SrLa3Zn4 (P4/mmm) / r2SCAN / modulus of rigidity (G) 25.8 GPa / Young's modulus 64.8 GPa / lateral contraction ratio ν 0.25 / volumetric mass density 5.87 g/cm^3 / bulk modulus of elasticity 43.9 GPa / Ranganathan–Ostoja-Starzewski anisotropy index 0.36
TeS2 (C2), (310) surface / r2SCAN+rVV10 (remark: may be polar) / surface energy per unit area 0.26 J/m²
Rb2LiPbI5 (Cmc2_1) / r2SCAN+rVV10 / mean Bader effective charge Q_B of Rb 0.83 e / mean Bader effective charge Q_B of Li 0.89 e / mean Bader effective charge Q_B of Pb 1.02 e / mean Bader effective charge Q_B of I -0.71 e
4H-SiC, +0.5% biaxial strain in the (10-10) plane / HSE03 / calculated lowest direct band-gap energy E_dir 4.140 eV; vs experiment: unstrained SiC (3C, F-43m): smallest direct gap 5.8 eV (X5v-X1c critical point transition, assigned with band calculation, reflectivity)
Ba4Sr3Zn (P4/mmm) / r2SCAN / ρλ product along the least favorable axis 184 ×10⁻¹⁶ Ω m² / spin polarization of the current 29 %
NiCuZn4 (C2/m) / r2SCAN / energy width ΔE of the hyperbolic window 0.00 eV / avg. Im ε_inter for λ from 800 to 2500 nm 32
TmHIBr (R3m) / HSE06 (remark: 4f levels left out) / calculated E_g (direct) 4.30 eV / calculated E_gap with SO coupling 3.84 eV / calculated lowest direct bandgap including spin-orbit interaction 4.02 eV
La2ScInO (P4/mmm) / r2SCAN / V_zz(La) 2.16 ×10²¹ V/m² / asymmetry parameter η of the La EFG tensor 0.15 / absolute value of the nuclear quadrupole coupling constant of lanthanum 10.7 MHz / highest NQR transition frequency for La 2.30 MHz / V_zz(Sc) -6.11 ×10²¹ V/m² / asymmetry parameter η of the Sc EFG tensor 0.00
MnRh5Zn6 (Immm) / r2SCAN / V/N 13.5 A^3/atom
MgSb2Te4 (R-3m), pair: Mg Sb / a learned potential / lowest two-atom swap energy from a machine-learned potential (MLIP-relaxed cells, no DFT relaxation) -0.07 eV / machine-learned potential energy difference, lowest competing ordering minus the given structure, in cells relaxed by that potential and not by DFT (smallest cells, or any size if clearly below that structure) -6 meV atom⁻¹
Na2RaSi2O6 (P2_1) / r2SCAN / ΔE_f -2.83 eV per atom
Ag3AuF8(001) surface (C222), terminated by a half layer of AgF2 over Ag / r2SCAN / change in distance of the outermost Ag atoms from the slab midplane on relaxation -0.77 angstrom
V2Ni3Rh3 (Pmmm) / r2SCAN / C44 157 GPa / C55 142 GPa / C66 166 GPa
Ga3O3(PO4) (R3m), (11-20) surface, ending in GaO over O / r2SCAN / occupied surface-state energy referenced to the valence band top 1.06 eV / depth of empty surface states below the conduction band minimum 0.48 eV / average surface stress (f_xx + f_yy)/2 (positive in tension) 5.1 N/m
quaternary Heusler MnCoNiSn / r2SCAN / C11 217 GPa / C12 123 GPa / C44 110 GPa
melt-quenched amorphous Hf0.74La0.26O1.2N0.44 / r2SCAN+rVV10 (remark: a learned potential made the glass; this method failed its lab check; its conductivities tend to be low) / κ at 300 K in the Allen-Feldman model 0.769 W/m·K / thermal diffusivity κ/(ρc) at 300 K 0.329 mm²/s